DFT results

ThSbSe (P4/nmm, tetragonal)
functional: RPA on RPBE's orbitals, for r2SCAN+rVV10's lowest face
surface energy in the random phase approximation: 0.74 J/m^2